Calculated properties

Task: estimate the r2SCAN result for AuBaGe3Sr (space group Fmmm).
Answer: per-atom electron population of the occupied Ba(5p) states 6.0, mean energy of the filled barium 5p states measured from the Fermi level -13.60 eV, per-atom electron population of the occupied Au(5d) states 9.7, mean energy of the filled gold 5d states measured from the Fermi level -5.07 eV, per-atom electron population of the occupied Ge(4s) states 1.5 and mean energy of the filled germanium 4s states measured from the Fermi level -8.72 eV

Task: estimate the r2SCAN result for Bi2PSc4Se (space group P2/m).
Answer: per-atom electron population of the occupied P(3p) states 4.2, mean energy of the filled phosphorus 3p states measured from the Fermi level -3.47 eV, per-atom electron population of the occupied Se(4p) states 4.8 and mean energy of the filled selenium 4p states measured from the Fermi level -4.96 eV

Task: estimate the r2SCAN+rVV10 result for C7H5FN3S4 (space group P-421m).
Answer: per-atom electron population of the occupied S(3p) states 3.6, occupied S 3p band center relative to the valence band maximum -5.01 eV, per-atom electron population of the occupied F(2p) states 5.0 and occupied F 2p band center relative to the valence band maximum -8.06 eV

Q: What does r2SCAN+rVV10 give for Ba4AsPCl2 (space group P2/m)?
A: The per-atom electron population of the occupied Ba(5p) states is 6.0, the occupied Ba 5p band center relative to the valence band maximum is -12.86 eV, the per-atom electron population of the occupied As(4s) states is 1.8, the occupied As 4s band center relative to the valence band maximum is -8.29 eV, the per-atom electron population of the occupied As(4p) states is 5.0 and the occupied As 4p band center relative to the valence band maximum is -0.36 eV.